crystal; space group; case; functional; result
hexagonal Sb₂Te (011̄2) surface; #164; terminated by Sb over Sb and Te; r²SCAN+rVV10; displacement of surface antimony atoms away from the middle of the slab -0.36 angstrom
Ce5C6Br3; C2/m; (31-4) surface, ending in 2 Ce over CeC6Br3; DFT (r2SCAN); displacement of surface cerium atoms away from the middle of the slab -0.07 angstrom
La3Ta2N5Se2; I4/mmm; (110) surface, ending in half a plane of N over La3Ta2NSe2; DFT (r2SCAN); displacement of surface nitrogen atoms away from the middle of the slab -0.52 angstrom
Ca5(AsO4)3F; P-1; (101) surface, ending in half a plane of O over Ca, half a plane of O and O; DFT (r2SCAN); displacement of surface oxygen atoms away from the middle of the slab -0.03 angstrom
Bi2Ga2Al2O9; Pbam; (010) surface, ending in Bi (out of BiGa) over 2 O, Ga (out of BiGa) and O; DFT (r2SCAN); displacement of surface bismuth atoms away from the middle of the slab -0.06 angstrom
Fe1 Ta8 (100) surface; #139; terminated by 3 Ta over Ta₂Fe; DFT (r2SCAN); displacement of surface tantalum atoms away from the middle of the slab -0.15 angstrom
LiInP2O7; P21; (001) surface, ending in half a plane of O over PO, half a plane of O and O; DFT (r2SCAN); displacement of surface oxygen atoms away from the middle of the slab -0.04 angstrom
Gd2 O5 Si1 (010) surface; #14; terminated by O over GdO; DFT (r2SCAN); displacement of surface oxygen atoms away from the middle of the slab -0.10 angstrom
Y2(CN2)3; R-3c; (11-20) surface, ending in CN4 over 2 C; DFT (r2SCAN); displacement of surface carbon atoms away from the middle of the slab -0.02 angstrom
Sb2 Sn1 Te4 (101̄10) surface; #166; terminated by Te over Sb; r²SCAN+rVV10; displacement of surface tellurium atoms away from the middle of the slab -0.11 angstrom
B6 Ba2 O12 Zn1 (001) surface; #2; terminated by Zn over O; DFT (r2SCAN); displacement of surface zinc atoms away from the middle of the slab -0.34 angstrom
Ba1 O3 Pd2 (110) surface; #141; terminated by a half layer of Pd over BaO₃; DFT (r2SCAN); displacement of surface palladium atoms away from the middle of the slab -1.10 angstrom
RhBi2; P21/c; (100) surface, ending in Bi over Rh; DFT (r2SCAN); displacement of surface bismuth atoms away from the middle of the slab -0.10 angstrom
O1 Zr6 (0001) surface; #162; terminated by a half layer of O over 3 Zr; DFT (r2SCAN); displacement of surface oxygen atoms away from the middle of the slab -0.37 angstrom
In2CrTiF8; P-1; (-111) surface, ending in F over F and F; r²SCAN+U+rVV10; displacement of surface fluorine atoms away from the middle of the slab -0.10 angstrom